DFT results

Calculations on a vacancy of Hf next to a vacancy of O in HfO2 in Pca21 with r²SCAN (remark: the host may rearrange around v_Hf–v_O(+1); the host may rearrange around v_Hf(-1); v_Hf can rearrange into a lower defect) yield an Eb for V_Hf⁻ + V_O²⁺ ⇌ (V_Hf-V_O)⁺ (isolated defects minus complex) of 1.72 eV.
With HSE06, we obtain for a beryllium divacancy in wurtzite BeO (remark: v_Be–v_Be(-4) may not be converged; v_Be–v_Be can rearrange into a lower defect) an Eb for V_Be²⁻ + V_Be²⁻ ⇌ (V_Be-V_Be)⁴⁻ (isolated defects minus complex) of -2.27 eV.
Calculations on the complex formed by nitrogen on the carbon site and a silicon monovacancy in 4H-CSi with r²SCAN (remark: N_C–v_Si can rearrange into a lower defect; v_Si can rearrange into a lower defect) yield an Eb for N_C⁺ + V_Si⁰ ⇌ (N_C-V_Si)⁺ (isolated defects minus complex) of 0.60 eV, an Eb for N_C⁺ + V_Si⁻ ⇌ (N_C-V_Si)⁰ (isolated defects minus complex) of 1.67 eV, an Eb for N_C⁺ + V_Si²⁻ ⇌ (N_C-V_Si)⁻ (isolated defects minus complex) of 2.65 eV and an Eb for N_C⁺ + V_Si³⁻ ⇌ (N_C-V_Si)²⁻ (isolated defects minus complex) of 3.04 eV.
With r²SCAN, we obtain for the complex formed by aluminum on the zirconium site and lanthanum on the zirconium site in monoclinic O₂Zr in P2₁/c, no. 14 an Eb for Al_Zr⁻ + La_Zr⁻ ⇌ (Al_Zr-La_Zr)²⁻ (isolated defects minus complex) of 0.43 eV.
With r²SCAN, we obtain for F on O's site next to interstitial F in bixbyite In2O3 in Ia-3 (remark: F_i can rearrange into a lower defect) an Eb for F_O⁺ + Fᵢ⁻ ⇌ (F_O-Fᵢ)⁰ (isolated defects minus complex) of 0.87 eV.
With HSE06, we obtain for the complex formed by gallium on the arsenic site and interstitial hydrogen in AsGa an Eb for p-type limit, EF = Ev (isolated defects minus complex) of 0.91 eV, an Eb for EF = Ev + Eg/2 (isolated defects minus complex) of 1.60 eV, an Eb for n-type limit, EF = Ec (isolated defects minus complex) of 0.76 eV and an Eb for neutral defects (isolated defects minus complex) of 2.27 eV.
Calculations on the complex formed by nitrogen on the oxygen site and nitrogen on the oxygen site in MgO with r²SCAN (remark: N_O–N_O(+4) may not be converged) yield an Eb for N_O⁺ + N_O³⁺ ⇌ (N_O-N_O)⁴⁺ (isolated defects minus complex) of 3.89 eV.
Calculations on the complex formed by tungsten on the hafnium site and interstitial hydrogen in HfO₄Zr in Pc, no. 7 (an ordered alloy) with HSE06 (remark: some electrons of W_Hf–H_i(-5) may be the host's own; W_Hf–H_i(-5) may not be converged; the host may rearrange around W_Hf–H_i(-5); some electrons of W_Hf(-6) may be the host's own; W_Hf(-6) may not be converged; the host may rearrange around W_Hf(-6)) yield an Eb for n-type limit, EF = Ec (isolated defects minus complex) of 0.17 eV.
Calculations on the complex formed by fluorine on the oxygen site and interstitial hydrogen in OZn with HSE06 (remark: F_O–H_i(+2) is lower with its parts further apart) yield an Eb for p-type limit, EF = Ev (isolated defects minus complex) of -0.51 eV and an Eb for EF = Ev + Eg/2 (isolated defects minus complex) of -0.51 eV.
With PBE0, we obtain for the complex formed by a fluorine monovacancy and interstitial hydrogen in CaF₂ in Fm-3m, no. 225 an Eb for V_F⁺ + Hᵢ⁺ ⇌ (V_F-Hᵢ)²⁺ (isolated defects minus complex) of -0.24 eV.
Calculations on Ga on Sb's site next to a vacancy of Sb in zinc-blende GaSb in F-43m with HSE06 (remark: Ga_Sb–v_Sb(-3) can rearrange into a lower defect; the host may rearrange around Ga_Sb–v_Sb(-3); Ga_Sb–v_Sb can rearrange into a lower defect; v_Sb(-1) can rearrange into a lower defect; v_Sb can rearrange into a lower defect) yield an Eb for Ga_Sb²⁻ + V_Sb⁻ ⇌ (Ga_Sb-V_Sb)³⁻ (isolated defects minus complex) of 0.11 eV.
With r²SCAN, we obtain for the complex formed by calcium on the aluminum site and nitrogen on the oxygen site in sapphire (Al₂O₃) (remark: Ca_Al–N_O(+5) may not be converged) an Eb for Ca_Al²⁺ + N_O³⁺ ⇌ (Ca_Al-N_O)⁵⁺ (isolated defects minus complex) of 1.25 eV.
Calculations on the complex formed by sodium on the cadmium site and interstitial hydrogen in CdTe with HSE06 yield an Eb for Na_Cd⁻ + Hᵢ⁺ ⇌ (Na_Cd-Hᵢ)⁰ (isolated defects minus complex) of 0.59 eV.
With r²SCAN, we obtain for the complex formed by indium at a substitutional site and a native silicon interstitial in Si an Eb for In_Si⁻ + Siᵢ²⁺ ⇌ (In_Si-Siᵢ)⁺ (isolated defects minus complex) of 1.30 eV and an Eb for In_Si⁻ + Siᵢ⁺ ⇌ (In_Si-Siᵢ)⁰ (isolated defects minus complex) of 0.92 eV.
Calculations on the complex formed by carbon on the sulfur site and oxygen on the sulfur site in tungstenite (S₂W) in P6₃/mmc, no. 194 with HSE06 yield an Eb for n-type limit, EF = Ec (isolated defects minus complex) of -0.07 eV.
Calculations on Li on Al's site next to Zn on Al's site in wurtzite AlN in P63mc with HSE06 yield an Eb for p-type limit, EF = Ev (isolated defects minus complex) of 0.04 eV, an Eb for EF = Ev + Eg/2 (isolated defects minus complex) of -1.17 eV, an Eb for n-type limit, EF = Ec (isolated defects minus complex) of -1.17 eV and an Eb for neutral defects (isolated defects minus complex) of 0.33 eV.